Calculated properties

According to r2SCAN+rVV10, CuI₆LiPd (R3) has a magnetic moment of 0.00 μB/formula unit.
At the DFT-r2SCAN level, C₂MgO₆Pb (R32) shows a magnetic moment of 0.00 μB/formula unit.
At the r2SCAN+rVV10 level, ilmenite-type MgGeO3 (R-3) shows a magnetic moment of 0.00 μB/formula unit.
At the r2SCAN+SOC level, CoAs2O6 (P-31m) (remark: other calculations of this phase find no net moment) shows a magnetic moment of 3.00 μB/formula unit.